DFT results

KRu2P2 (I4/mmm) was studied in DFT-r2SCAN, where its K 3p PDOS per atom integrated over occupied states equals 6.0, its occupied K 3p band centre relative to EF equals -14.55 eV, its Ru 4d PDOS per atom integrated over occupied states equals 7.5, its occupied Ru 4d band centre relative to EF equals -2.75 eV, its P 3p PDOS per atom integrated over occupied states equals 3.5 and its occupied P 3p band centre relative to EF equals -4.05 eV.
Within DFT-r2SCAN, AgScS2 (R3m) is found to have a volume per atom of 20.9 Å3/atom.
PdSeTe₂Y₄ (P2/m) was studied in r2SCAN+rVV10, where its ε2 at 0.5 eV excluding the intraband (Drude) term equals 44, its ε2 at 0.75 eV excluding the intraband (Drude) term equals 29, its ε2 at 1 eV excluding the intraband (Drude) term equals 17, its ε2 at 1.25 eV excluding the intraband (Drude) term equals 10, its ε2 at 1.5 eV excluding the intraband (Drude) term equals 6.4 and its ε2 at 2 eV excluding the intraband (Drude) term equals 5.5.
Ca₃In₇Ir₄ (C2/m) was studied in DFT-r2SCAN, where its Ca 3d contribution to N(EF) in states per eV per Ca atom equals 0.25, its Ir 5d contribution to N(EF) in states per eV per Ir atom equals 0.54, its In 5s contribution to N(EF) in states per eV per In atom equals 0.051 and its In 5p contribution to N(EF) in states per eV per In atom equals 0.35.
Within PET-OMAD-S (machine-learned potential), P at the As position (next to 1 Ga and 3 In) in ordered In₂.₅Ga₀.₅N₂As (P1) (1 out of 4) is found to have an energy of substitution of -0.32 eV.
Within rVV10, Ti at the Hf position in hafnium tritelluride (P2₁/m) (1 out of 8) is found to have a DOS within ~0.4 eV of EF of 0.360 states/eV per atom.
AlCu₃Pt (Imm2) was studied in DFT-HSE06, where its calculated electronic band gap equals 0.00 eV.
CrGaO₆Te(1 0 0) surface (P4₂nm) (3 O termination above GaCrTe, from the bulk band edges) was studied in DFT-HSE06, where its VBM depth below vacuum equals 9.02 eV.
Within HSE06 with r2SCAN's spin-orbit shift, the 2D heterostructure MoSeTe/PtTeSe is found to have a calculated Eg(PtTeSe) of 1.13 eV and a calculated Eg(MoSeTe) of 1.59 eV.
ordered Ba₀.₅Sr₀.₅NiO₃ (P6̄m2) was studied in r2SCAN+U, where its Vzz at the Ba nucleus equals 16.0 ×10²¹ V/m², its η of the EFG at Ba equals 0.00, its modulus of the barium nuclear quadrupole coupling e²Qq/h equals 91.3 MHz, its highest Ba NQR frequency equals 45.6 MHz, its Vzz at the Sr nucleus equals 6.92 ×10²¹ V/m² and its η of the EFG at Sr equals 0.00.
Within DFT-r2SCAN, Ga₂LaY (Fm3̄m) is found to have a reflectance at 450 nm of 62 %, a reflectance at 550 nm of 62 %, a reflectance at 633 nm of 64 % and a reflectance at 650 nm of 64 %.
Within DFT-r2SCAN, NiYZn₁₁ (C2/m) is found to have an ε2 at 0.5 eV excluding the intraband (Drude) term of 104, an ε2 at 0.75 eV excluding the intraband (Drude) term of 55, an ε2 at 1 eV excluding the intraband (Drude) term of 39, an ε2 at 1.25 eV excluding the intraband (Drude) term of 30, an ε2 at 1.5 eV excluding the intraband (Drude) term of 22 and an ε2 at 2 eV excluding the intraband (Drude) term of 21.
GaAl3O6 (Ia-3) was studied in DFT-HSE06, where its volume per atom equals 9.0 Å3/atom.
Within r2SCAN+U, Ca₂CrO₇P (Cm) is found to have an E_hull of 98 meV atom⁻¹ and a ρ_calc of 3.01 g/cm³.
Within DFT-r2SCAN, PdTi3S6 (R-3) is found to have a C11 of 157 GPa, a C12 of 39.9 GPa, a C13 of 36.1 GPa, a C33 of 104 GPa, a C44 of 21.8 GPa and a C14 of -0.2 GPa.
Within r2SCAN+rVV10, BaS₄Tb₂ (Pnma) is found to have a bulk elastic modulus of 65 GPa.
Rb2CdO2 (Pbcn) was studied in DFT-r2SCAN, where its highest polar LO phonon frequency equals 462 cm-1.
orthorhombic O₃TmV was studied in r2SCAN+U, where its mean onsite force constant of the thulium atoms equals 222 N/m, its mean onsite force constant of the vanadium atoms equals 340 N/m and its mean onsite force constant of the oxygen atoms equals 199 N/m.
Within DFT-HSE06, Mg₂PbTe₅Zn₂ (I4̄m2) is found to have a volume per atom of 34.2 Å3/atom.
Within r2SCAN shifted to the HSE06 gap with spin–orbit coupling, PoCl6F2 (P-1) is found to have a calculated blueshift of the absorption onset from the bandgap of 0.37 eV, a lowest photon energy with direct absorption coefficient α_dir ≥ 10 μm⁻¹ of 2.55 eV, an α at 589 nm (direct transitions only) of 3.1 per μm and an ideal PCE at 0.5 μm absorber thickness (direct transitions only) of 24.2 %.
Within DFT-r2SCAN, AmB₄O₇ (Pmn2₁) is found to have an E_form of -2.71 eV per atom.
C₄H₆N₂O₆ (P1̄) was studied in r2SCAN+rVV10, where its N 2p PDOS per atom integrated over occupied states equals 3.9 and its occupied N 2p band center relative to the valence band maximum equals -6.25 eV.
Within DFT-HSE06, BiBr₆K₂Na (P2₁/c) is found to have a calculated electronic band gap of 4.23 eV.
CuNi2TeO6 (P1) was studied in r2SCAN+U (remark: without LO-TO splitting), where its highest phonon wavenumber at q = 0 (without LO–TO splitting) equals 689 cm-1.